First-principles data

With r²SCAN, we obtain for BiGaTeO6 (space group P312, #149) (remark: signs depend on the cell's orientation) an electronic part of the linear electro-optic coefficient r22 of 0.21 pm/V and an electronic part of the linear electro-optic coefficient r41 of 0.00 pm/V.
Calculations on orthorhombic BaPd(010)/monoclinic Sc2Si2O7(010) with r2SCAN+rVV10 yield a shortest film–substrate distance of 2.61 angstrom and an interface dipole Δ of -0.29 eV.
Calculations on TaVPt8 intermetallic (space group Cmmm, #65) with rMS-RPBEl (remark: doubtful: the k-mesh, or the interpolation on it, may be too coarse) yield a D(E) averaged from about 0.2 eV below to about 0.2 eV above E_F of 1.094 states/eV per atom.
Calculations on Be_i in rubidium zinc beryllium fluoride RbZnBe3F9 (space group P-6c2, #188) (in the growth that favours it most) with r2SCAN with HSE06 band edges (remark: further charges may be stable) yield a defect formation energy at mid-gap of 1.67 eV.